formula, symmetry, method, electronic density of states N(E_F) with SO coupling [per eV per atom]
AgSn2Se4, Fd-3m, r²SCAN+rVV10, 0.44